Q: What does r2SCAN give for AgBiZnF6 [P-31c, #163]?
A: The energy above the convex hull is 95 meV atom⁻¹, the crystal binding energy relative to isolated atoms is 3.52 eV per atom, the mass density is 5.99 g/cm^3 and the formation energy with SOC is -2.131 eV per atom.

Task: estimate the r2SCAN result for AgCuAl2O4 [P-6m2, #187].
Answer: energy above the convex hull 27 meV atom⁻¹, crystal binding energy relative to isolated atoms 5.40 eV per atom and mass density 5.74 g/cm^3